Formula, Space group, System, Theory, Remark, Highest zone-center phonon [cm⁻¹]
strontium calcium selenide (Sr2CaSe3), P-3m1, -, PBEsol, without LO-TO splitting, 229
Cs3 O4 P1, Pnma, -, r²SCAN, without LO-TO splitting, 1013
β1-Cu3Al, Fm-3m, +1% uniaxial strain along [001], LDA, without LO-TO splitting, 301
Mg7 N6 Si1, Ibam, -, r²SCAN, without LO-TO splitting, 864
magnesium nickel oxide (Mg2Ni3O8), C2/m, -, r2SCAN+U, without LO-TO splitting, 698
C1 Ge2 Sn3, I-4m2, -1% uniaxial strain along [001], PET-OMAD-S (machine-learned potential), without LO-TO splitting, 447
lead magnesium zinc sulfide (Pb2MgZn3S6), Pm, -, PET-OMat-S (machine-learned potential), without LO-TO splitting, 350
lutetium scandium indium oxide (Lu2ScInO), P4/mmm, -, r²SCAN, without LO-TO splitting, 426
B4 Ga1 N3 P2, Imm2, -, r²SCAN, without LO-TO splitting, 997
YbCo2 intermetallic, Fd-3m, "+3% biaxial strain in the (001) plane, other dimensions held", SevenNet-0 (machine-learned potential), without LO-TO splitting, 208
V6PtAl intermetallic, Pm-3, -, PET-MAD-S 1.6 (machine-learned potential), without LO-TO splitting, 357
Cs2 I5 Mo1 O1, I4mm, -, PBEsol, not the ground state; without LO-TO splitting, 962